SrCu2ZnGa [Imm2] was studied in r²SCAN, where its bare intraband plasma frequency ħω_p equals 5.51 eV, its minimum unscreened plasma energy over polarizations equals 4.32 eV, its ħω of the lowest plasmon equals 11.95 eV, its LSPR quality factor −ε′/ε″ (λ = 633 nm) equals 0.96, its α<sub>s</sub> (opaque sample) equals 28 % and its light transmittance τ<sub>v</sub> of a 10 nm layer equals 31 %.
Within r²SCAN, NiPdPtCu [P4mm] is found to have a bare intraband plasma frequency ħω_p of 6.11 eV, a minimum unscreened plasma energy over polarizations of 5.78 eV, a LSPR quality factor −ε′/ε″ (λ = 633 nm) of 0.71, an α<sub>s</sub> (opaque sample) of 29 %, a light transmittance τ<sub>v</sub> of a 10 nm layer of 22 % and a spectral width of the hyperbolic regime of 0.00 eV.
MgPdCuGa [F-43m] was studied in r²SCAN, where its bare intraband plasma frequency ħω_p equals 8.31 eV, its ħω of the lowest plasmon equals 2.33 eV, its above-plasmon transparency window width equals 0.00 eV, its LSPR quality factor −ε′/ε″ (λ = 633 nm) equals 6.4, its α<sub>s</sub> (opaque sample) equals 23 % and its light transmittance τ<sub>v</sub> of a 10 nm layer equals 74 %.
Within r²SCAN, Pd<sub>6</sub>GeBi<sub>2</sub> [Immm] is found to have a bare intraband plasma frequency ħω_p of 4.88 eV, a minimum unscreened plasma energy over polarizations of 3.71 eV, a LSPR quality factor −ε′/ε″ (λ = 633 nm) of 0.46, an α<sub>s</sub> (opaque sample) of 36 %, a light transmittance τ<sub>v</sub> of a 10 nm layer of 29 % and a spectral width of the hyperbolic regime of 0.00 eV.
Within r²SCAN, Ce<sub>2</sub>Rh<sub>6</sub>H [Fm-3m] is found to have a bare intraband plasma frequency ħω_p of 5.48 eV, a ħω of the lowest plasmon of 10.36 eV, a LSPR quality factor −ε′/ε″ (λ = 633 nm) of 0.49, an α<sub>s</sub> (opaque sample) of 40 %, a light transmittance τ<sub>v</sub> of a 10 nm layer of 33 % and an average interband dielectric loss factor ε″ over the 800–2500 nm band of 36.
Sc<sub>2</sub>Mg<sub>3</sub>Zn<sub>3</sub> [Pm] was studied in r²SCAN, where its bare intraband plasma frequency ħω_p equals 4.19 eV, its minimum unscreened plasma energy over polarizations equals 3.11 eV, its ħω of the lowest plasmon equals 12.77 eV, its LSPR quality factor −ε′/ε″ (λ = 633 nm) equals 0.34, its α<sub>s</sub> (opaque sample) equals 37 % and its light transmittance τ<sub>v</sub> of a 10 nm layer equals 28 %.
Within r²SCAN, Ag<sub>2</sub>ZnGa<sub>3</sub> [C2/m] is found to have a bare intraband plasma frequency ħω_p of 7.89 eV, a minimum unscreened plasma energy over polarizations of 6.62 eV, a ħω of the lowest plasmon of 12.05 eV, a LSPR quality factor −ε′/ε″ (λ = 633 nm) of 1.4, an α<sub>s</sub> (opaque sample) of 16 % and a light transmittance τ<sub>v</sub> of a 10 nm layer of 17 %.
Within r²SCAN, Mg<sub>8</sub>Pd<sub>2</sub>Pt [C2/m] is found to have a bare intraband plasma frequency ħω_p of 6.10 eV, a minimum unscreened plasma energy over polarizations of 5.41 eV, a ħω of the lowest plasmon of 12.08 eV, a LSPR quality factor −ε′/ε″ (λ = 633 nm) of 1.3, an α<sub>s</sub> (opaque sample) of 22 % and a light transmittance τ<sub>v</sub> of a 10 nm layer of 33 %.
Within r²SCAN, Sc<sub>3</sub>ZrZn<sub>2</sub> [P4/mmm] is found to have a bare intraband plasma frequency ħω_p of 3.33 eV, a minimum unscreened plasma energy over polarizations of 2.36 eV, a ħω of the lowest plasmon of 13.86 eV, an α<sub>s</sub> (opaque sample) of 45 %, a light transmittance τ<sub>v</sub> of a 10 nm layer of 29 % and a spectral width of the hyperbolic regime of 0.00 eV.
Ti<sub>10</sub>NiSnSb<sub>4</sub> [I422] was studied in r²SCAN, where its bare intraband plasma frequency ħω_p equals 1.94 eV, its minimum unscreened plasma energy over polarizations equals 1.36 eV, its ħω of the lowest plasmon equals 17.63 eV, its α<sub>s</sub> (opaque sample) equals 46 %, its light transmittance τ<sub>v</sub> of a 10 nm layer equals 33 % and its spectral width of the hyperbolic regime equals 0.00 eV.
V<sub>4</sub>C [I4<sub>1</sub>/amd] was studied in r²SCAN, where its bare intraband plasma frequency ħω_p equals 2.36 eV, its minimum unscreened plasma energy over polarizations equals 1.88 eV, its ħω of the lowest plasmon equals 20.92 eV, its α<sub>s</sub> (opaque sample) equals 40 %, its light transmittance τ<sub>v</sub> of a 10 nm layer equals 15 % and its spectral width of the hyperbolic regime equals 0.00 eV.
Within r²SCAN, Zr<sub>4</sub>AlPN<sub>2</sub> [P-6m2] is found to have a bare intraband plasma frequency ħω_p of 2.90 eV, a minimum unscreened plasma energy over polarizations of 2.68 eV, a ħω of the lowest plasmon of 16.03 eV, an α<sub>s</sub> (opaque sample) of 44 %, a light transmittance τ<sub>v</sub> of a 10 nm layer of 21 % and a spectral width of the hyperbolic regime of 0.00 eV.
Cu<sub>8</sub>Ga<sub>2</sub>Si [C2/m] was studied in r²SCAN, where its bare intraband plasma frequency ħω_p equals 7.57 eV, its minimum unscreened plasma energy over polarizations equals 7.20 eV, its ħω of the lowest plasmon equals 16.89 eV, its LSPR quality factor −ε′/ε″ (λ = 633 nm) equals 0.92, its α<sub>s</sub> (opaque sample) equals 25 % and its light transmittance τ<sub>v</sub> of a 10 nm layer equals 32 %.
MgInTe2 [R-3m] was studied in r2SCAN+rVV10, where its bare intraband plasma frequency ħω_p equals 3.95 eV, its minimum unscreened plasma energy over polarizations equals 3.88 eV, its ħω of the lowest plasmon equals 1.04 eV, its onset of interband transitions equals 1.30 eV, its above-plasmon transparency window width equals 0.26 eV and its α<sub>s</sub> (opaque sample) equals 60 %.
Within r²SCAN, La<sub>4</sub>RuIr [Cmmm] is found to have a bare intraband plasma frequency ħω_p of 2.60 eV, a minimum unscreened plasma energy over polarizations of 2.40 eV, a ħω of the lowest plasmon of 10.86 eV, a LSPR quality factor −ε′/ε″ (λ = 633 nm) of 0.15, an α<sub>s</sub> (opaque sample) of 45 % and a light transmittance τ<sub>v</sub> of a 10 nm layer of 28 %.
Within r²SCAN, YCo<sub>2</sub>B<sub>2</sub> [I4/mmm] is found to have a bare intraband plasma frequency ħω_p of 4.33 eV, a minimum unscreened plasma energy over polarizations of 3.92 eV, a ħω of the lowest plasmon of 14.41 eV, an α<sub>s</sub> (opaque sample) of 48 %, a light transmittance τ<sub>v</sub> of a 10 nm layer of 32 % and a spectral width of the hyperbolic regime of 0.00 eV.
Within r²SCAN, VCoNi [Cmcm] is found to have a bare intraband plasma frequency ħω_p of 2.44 eV, a minimum unscreened plasma energy over polarizations of 1.16 eV, a ħω of the lowest plasmon of 14.97 eV, an α<sub>s</sub> (opaque sample) of 37 %, a light transmittance τ<sub>v</sub> of a 10 nm layer of 9 % and a spectral width of the hyperbolic regime of 0.00 eV.
Within r²SCAN, MoMnSb [F-43m] is found to have a bare intraband plasma frequency ħω_p of 2.13 eV, a ħω of the lowest plasmon of 8.96 eV, an α<sub>s</sub> (opaque sample) of 44 %, a light transmittance τ<sub>v</sub> of a 10 nm layer of 22 % and an average interband dielectric loss factor ε″ over the 800–2500 nm band of 39.
CuAuZn<sub>3</sub> [P2<sub>1</sub>/m] was studied in r²SCAN, where its bare intraband plasma frequency ħω_p equals 7.14 eV, its minimum unscreened plasma energy over polarizations equals 6.69 eV, its ħω of the lowest plasmon equals 11.62 eV, its LSPR quality factor −ε′/ε″ (λ = 633 nm) equals 0.52, its α<sub>s</sub> (opaque sample) equals 26 % and its light transmittance τ<sub>v</sub> of a 10 nm layer equals 18 %.
Within r²SCAN, YRhInGa<sub>4</sub> [P4/mmm] is found to have a bare intraband plasma frequency ħω_p of 5.02 eV, a minimum unscreened plasma energy over polarizations of 4.23 eV, a ħω of the lowest plasmon of 13.87 eV, an α<sub>s</sub> (opaque sample) of 41 %, a light transmittance τ<sub>v</sub> of a 10 nm layer of 20 % and a spectral width of the hyperbolic regime of 0.00 eV.
Within r²SCAN, Ta<sub>4</sub>Mn<sub>3</sub>Ru [Pmmm] is found to have a bare intraband plasma frequency ħω_p of 4.16 eV, a minimum unscreened plasma energy over polarizations of 3.46 eV, a ħω of the lowest plasmon of 22.31 eV, an α<sub>s</sub> (opaque sample) of 45 %, a light transmittance τ<sub>v</sub> of a 10 nm layer of 12 % and a spectral width of the hyperbolic regime of 0.00 eV.
Sc<sub>4</sub>Ni<sub>2</sub>RhAu [R-3m] was studied in r²SCAN, where its bare intraband plasma frequency ħω_p equals 5.53 eV, its minimum unscreened plasma energy over polarizations equals 5.39 eV, its ħω of the lowest plasmon equals 12.58 eV, its LSPR quality factor −ε′/ε″ (λ = 633 nm) equals 0.35, its α<sub>s</sub> (opaque sample) equals 39 % and its light transmittance τ<sub>v</sub> of a 10 nm layer equals 49 %.
Y<sub>2</sub>Cu<sub>5</sub>Ga<sub>5</sub> [Pmmm] was studied in r²SCAN, where its bare intraband plasma frequency ħω_p equals 4.75 eV, its minimum unscreened plasma energy over polarizations equals 4.50 eV, its ħω of the lowest plasmon equals 14.43 eV, its LSPR quality factor −ε′/ε″ (λ = 633 nm) equals 0.20, its α<sub>s</sub> (opaque sample) equals 40 % and its light transmittance τ<sub>v</sub> of a 10 nm layer equals 25 %.
Within r²SCAN, TaNb2B4 [Immm] is found to have a bare intraband plasma frequency ħω_p of 5.92 eV, a minimum unscreened plasma energy over polarizations of 5.57 eV, a ħω of the lowest plasmon of 23.52 eV, a LSPR quality factor −ε′/ε″ (λ = 633 nm) of 0.01, an α<sub>s</sub> (opaque sample) of 39 % and a light transmittance τ<sub>v</sub> of a 10 nm layer of 25 %.